DFT results

Pb₂HfNbO₆ in I4/m by SevenNet-l3i5 (machine-learned potential) → unit cell volume 280.6 Å³, number of atoms in the cell 20
ZrTi₃S₈ in Cmmm by GGA-PBE → volume of the conventional unit cell 497.3 Å³, number of formula units Z 2